* monoclinic B3BiCd4O10 (Cm): DFT-r2SCAN largest electronic linear electro-optic coefficient r^el 1.10 pm/V
* orthorhombic Br6Pb4Se (Imm2): r²SCAN and r²SCAN+rVV10 largest electronic linear electro-optic coefficient r^el 0.94 pm/V